Computed values

According to r2SCAN, HoBi2O4I in P4/mmm has a formation enthalpy of -2.11 eV atom⁻¹.

According to r2SCAN, ScHf2Al2 intermetallic in P4/mbm, No. 127 has a formation enthalpy of -0.34 eV atom⁻¹.

At the r2SCAN level, Ba2CuGa2 in C2/m shows a formation enthalpy of -0.29 eV atom⁻¹.

According to r2SCAN, Mg2CuZn in P4/mmm has a formation enthalpy of -0.07 eV atom⁻¹.

According to r²SCAN+U, pyrochlore Gd2Mn2O7 has a formation enthalpy of -2.83 eV atom⁻¹.

At the r²SCAN+rVV10 level, BaCdSiTe4 in Ama2, No. 40 shows a formation enthalpy of -0.73 eV atom⁻¹.

According to r2SCAN, Li7CuCo8C32O32 in R3m, No. 160 has a formation enthalpy of -0.81 eV atom⁻¹.

According to r²SCAN+rVV10, Cs2NaCrAs2 (cesium sodium chromium arsenide) in Ibam, No. 72 has a formation enthalpy of -0.54 eV atom⁻¹.

According to r²SCAN+U, Na3NiOs2O9 (sodium nickel osmium oxide) in P-3m1, No. 164 has a formation enthalpy of -1.45 eV atom⁻¹.

At the r²SCAN+rVV10 level, Fr2NaScCl6 (francium sodium scandium chloride) in Fm-3m, No. 225 shows a formation enthalpy of -2.45 eV atom⁻¹.

According to r2SCAN, Pu2Rh3As (plutonium rhodium arsenide) in R-3m, No. 166 has a formation enthalpy of -0.83 eV atom⁻¹.

According to r2SCAN, TiZrSn2Bi2 in P4mm has a formation enthalpy of -0.27 eV atom⁻¹.

At the r²SCAN+rVV10 level, Ga2GeTe4 in P212121 shows a formation enthalpy of -0.18 eV atom⁻¹.

According to rVV10, C2H6P10S2 in P-1, No. 2 has a formation enthalpy of 0.13 eV atom⁻¹.

According to HSE06, Nb2Co intermetallic in I4/mcm, No. 140 (remark: doubtful: it includes the strain energy of another functional's geometry) has a formation enthalpy of 0.04 eV atom⁻¹.

At the r2SCAN level, Sr2Mg3O5 (strontium magnesium oxide) in Cmcm, No. 63 shows a formation enthalpy of -2.90 eV atom⁻¹.

According to HSE06, Ga4NP2Sb in R3m, No. 160 has a formation enthalpy of -0.14 eV atom⁻¹.

According to r²SCAN+rVV10, MgGaAt5 in P-3m1, No. 164 has a formation enthalpy of -0.41 eV atom⁻¹.

At the HSEsol level, ZrNbO4F in P2221 shows a formation enthalpy of -3.26 eV atom⁻¹.

According to HSE06, GaBiS2 (gallium bismuth sulfide) in P2/c, No. 13 (remark: doubtful: it includes the strain energy of another functional's geometry) has a formation enthalpy of -0.45 eV atom⁻¹.

According to SCAN+rVV10, Sn2TiSe6 (tin titanium selenide) in P-31m, No. 162 has a formation enthalpy of -0.59 eV atom⁻¹.

At the r2SCAN level, NASICON-type NaSn2(PO4)3 in R-3, No. 148 shows a formation enthalpy of -2.27 eV atom⁻¹.

According to r²SCAN+rVV10, C11H23FeN2SSi2 in P-1, No. 2 has a formation enthalpy of -0.20 eV atom⁻¹.

At the r2SCAN level, Hf3Zr4Co2 intermetallic in C2/m, No. 12 shows a formation enthalpy of -0.06 eV atom⁻¹.

At the r²SCAN+rVV10 level, InSb2Te in P4/mmm, No. 123 shows a formation enthalpy of -0.14 eV atom⁻¹.

At the r²SCAN+rVV10 level, Rb2NaEuBr6 in Fm-3m shows a formation enthalpy of -1.89 eV atom⁻¹.

According to OFR2, BaW2O6 in C2/m has a formation enthalpy of -2.43 eV atom⁻¹.

According to HSE06, GeSiB6 in Imma has a formation enthalpy of -0.02 eV atom⁻¹.

According to PBEsol, Li2ZnSiTe4 in P1, No. 1 has a formation enthalpy of -0.40 eV atom⁻¹.

According to r2SCAN, BaAuIn3 in I4mm has a formation enthalpy of -0.61 eV atom⁻¹.

At the r2SCAN level, Ti3Nb3C4N2 in P4mm, No. 99 shows a formation enthalpy of -1.12 eV atom⁻¹.

At the r2SCAN level, AcInO3 (actinium indium oxide) in Pnma, No. 62 shows a formation enthalpy of -2.79 eV atom⁻¹.